Computed values

| formula | space group | case | functional | surface ionization potential (IP) [eV] |
|---|---|---|---|---|
| monoclinic Sr2Zn2As3 | C2/m, monoclinic | (001) face, terminated by Sr over As, from the bulk band edges | r2SCAN | 3.08 |
| trigonal Sr3ZnNb2O9 | P-3m1, trigonal | (01-11) face, terminated by SrO (out of Sr3O3) over ZnNb2O6, from the bulk band edges | r2SCAN | 4.71 |
| Ca3CoIrO6 | R-3c | (01-12) surface, ending in O over CaCo, from the bulk band edges | r2SCAN | 4.31 |
| tetragonal NaAg2AsO4 | I-42m, tetragonal | (100) face, 4.9 Å film | PBEsol | 4.81 |
| hexagonal SrTa4O11 | P6_322, hexagonal | (10-10) face, terminated by 2 O over 2 O and 2 Ta, from the bulk band edges | r2SCAN | 7.10 |
| In2SiS3 | P-1 | (01-1) surface, ending in In over InS, from the bulk band edges | HSE06 | 4.90 |
| CrN2 | P63/mmc | (10-12) surface, ending in CrN2 over CrN2, from the bulk band edges | HSE06 | 4.89 |
| orthorhombic Bi2WO6 | Aea2, orthorhombic | (100) face, terminated by half a plane of O over O, from the bulk band edges | HSE06 | 7.89 |
| Cu6TaNbS8 | P-4m2 | (110) surface, ending in half a plane of Cu over 4 S, from the bulk band edges | HSE06 | 5.27 |
| GeSi4 | I41/amd | (001) surface, 6.8 Å film, hydrogen-capped | r2SCAN | 5.38 |
| orthorhombic La7GdO12 | I2_12_12_1, orthorhombic | (011) face, terminated by LaO2 over O, 2 La, O, LaO2 and Gd, from the bulk band edges | HSE06 | 5.03 |
| monoclinic LuBiO3 | C2/c, monoclinic | (11-1) face, terminated by O over BiO, from the bulk band edges | HSE06 | 7.60 |